| Compound | Space group | Theory | Result |
|---|---|---|---|
| Hf2InC | R3m, #160 | PET-OMAD-S (machine-learned potential) | volume of the unit cell (hexagonal axes, Z = 3) 207.2 Å³; volume per atom 17.27 Å³ |
| Cs2TlInBr4 | P2/m, #10 | HSE | volume of the unit cell 348.7 Å³; number of formula units Z 1; volume per atom 43.58 Å³ |
| Th2Fe2In | Cmmm, #65 | r²SCAN | unit cell volume (10 atoms) 232.3 Å³ |
| MnV2O4 | Fd-3m | LAK | cell volume V 631.1 Å³; number of atoms in the cell 56 |
| Gd3Ga5O12 | Ia-3d | BLYP | unit cell volume 2018 Å³; number of atoms in the cell 160 |
| C3Cl3N3 | C2/c, #15 | HSE06+D3 | conventional cell volume 654.6 Å³; number of atoms in the cell 36; volume per atom 18.18 Å³ |
| Cu2HgSnSe4 | Fmm2, #42 | MACE-MPA-0 (machine-learned potential) | conventional cell volume 817.5 Å³; number of atoms in the cell 32 |
| Nb4Cr | I4/m, #87 | GGA-PBEsol | unit cell volume (Z = 2) 162.4 Å³ |
| CoCu3Sn4 | P-3m1 | r2SCAN+rVV10 | conventional cell volume 142.4 Å³; number of atoms in the cell 8 |
| LaYScBiO6 | Pm, #6 | GGA-PBEsol | unit cell volume 151.0 Å³; number of atoms in the cell 10; volume per atom 15.10 Å³ |
| Hf2SnGeO8 | I-4m2, #119 | r²SCAN | volume of the conventional unit cell 293.6 Å³; number of formula units Z 2; volume per atom 12.23 Å³ |
| La2BiS | R-3m, #166 | r²SCAN | volume of the conventional unit cell (hexagonal axes, Z = 3) 371.3 Å³; volume per atom 30.94 Å³ |
| Hf2ZrV3N6 | P-62m, #189 | PET-OMat-S (machine-learned potential) | unit cell volume 123.1 Å³; number of formula units Z 1 |
| delafossite AuAlO2 | R-3m, #166 | GGA-PBE | cell volume V (hexagonal axes) 137.6 Å³; number of atoms in the cell 12 |
| FrAgAt2 | P4/nmm | r²SCAN | conventional cell volume 379.9 Å³; number of atoms in the cell 8; volume per atom 47.49 Å³ |
| NaBaSn | Pnma | r2SCAN+rVV10 | unit cell volume 433.0 Å³; number of formula units Z 4 |
| Cs2NiO2 | I4/mmm, #139 | GGA-PBEsol | unit cell volume 253.8 Å³; number of formula units Z 2 |
| NiWSb2 | P6_3/mmc, #194 | GGA-PBEsol | cell volume (Z = 2) 147.0 Å³; volume per atom 18.38 Å³ |
| UO2(SO4) | C2/m, #12 | r2SCAN+rVV10 | unit cell volume 469.4 Å³; number of formula units Z 4 |
| Si | P63/mmc | GGA-PBE | unit cell volume (4 atoms) 56.73 Å³; volume per atom 14.18 Å³ |
| KCuZrCl6 | P-31c, #163 | r2SCAN+rVV10 | unit cell volume 487.6 Å³; number of atoms in the cell 18 |
| GaAlN2 | P3m1 | PET-OMAD-S (machine-learned potential) | cell volume 131.1 Å³; number of formula units Z 3 |
| LaSbO | I4/mmm, #139 | r²SCAN | volume of the unit cell (12 atoms) 289.9 Å³ |
| zinc-blende CdS | - | HSE06+D3 | unit cell volume (8 atoms) 195.8 Å³ |
| Ni2P | P-62m, #189 | MS2 | unit cell volume (Z = 3) 96.93 Å³ |
| Cd2AuGaTe4 | I-42m, #121 | r²SCAN | cell volume V (Z = 2) 520.0 Å³; volume per atom 32.50 Å³ |
| ScWO4 | Cmmm | PET-OMAD-S (machine-learned potential) | volume of the unit cell (12 atoms) 137.9 Å³ |
| WMo2S3Se3 | Cm, #8 | HSE06+D3(BJ) | volume of the conventional unit cell 320.8 Å³; number of atoms in the cell 18; volume per atom 17.82 Å³ |
| Ti5MoCo4 | P4/mmm, #123 | GGA-PBEsol | cell volume 131.4 Å³; number of atoms in the cell 10 |
| HfZrSi2O8 | I-4m2, #119 | GGA-PBE | cell volume V 268.0 Å³; number of formula units Z 2 |
| CaCuP | P63/mmc | r²SCAN | unit cell volume (Z = 2) 109.9 Å³ |
| Sc4MgZnGa2 | P4/mmm | r²SCAN | unit-cell volume (8 atoms) 154.9 Å³ |